YGaGe in I41md was studied in r2SCAN, where its flat-surface absorptance averaged over the solar spectrum equals 43 %, its localized surface plasmon resonance quality factor −ε1/ε2 at 800 nm equals 0.00, its reflectance R at λ = 800 nm equals 57 %, its visible light transmission (VLT) at 10 nm film thickness equals 25 % and its 800 nm reflectivity contrast between light polarizations equals 3 points.
PaB2 in P6/mmm was studied in PBEsol, at 300 K with vibrations, where its PBEsol volume at 300 K including vibrational effects equals 11.77 A^3/atom.
trigonal potassium copper sulfide KCu3S2 in P-3m1 was studied in HSE06, where its net spin moment equals 0.00 μB per atom.
rhombohedral GeSi3 in R3m was studied in PBEsol, where its elastic stiffness coefficient c13 equals 39.33 GPa, its elastic stiffness coefficient c33 equals 183.2 GPa, its elastic stiffness coefficient c44 equals 53.85 GPa, its isotropic Poisson ratio (VRH) equals 0.222, its Vickers hardness (empirical model) equals 9.016 GPa and its longitudinal acoustic velocity (polycrystalline average) equals 7.279 km/s.
Mo2SiSe6 in P2 was studied in r²SCAN+D4, where its computed energy band gap equals 1.54 eV.
Within r2SCAN, monoclinic cesium hafnium fluoride CsHfF5 in C2/m is found to have a net spin moment of 0.00 μB per atom.
Within PBEsol, tetragonal scandium indium nitride ScInN2 in P4/mmm (remark: doubtful) is found to have an average high-frequency dielectric constant of 10.79 and a static refractive index n(0) averaged over directions of 3.284.
Within PBEsol, tetragonal titanium tungsten carbide TiWC in I-4m2 is found to have a resistivity ρ at 300 K of 45.1 μΩ cm.